First-principles data

lithium cadmium indium selenide (LiCdInSe3) (Cm, No. 8), biaxial ε∥ = +1.2%, (001) plane | r2SCAN | longest center-to-vertex distance in the Se coordination polyhedron: 2.703 Å | εzz (z normal to the (001) plane): -1.359 %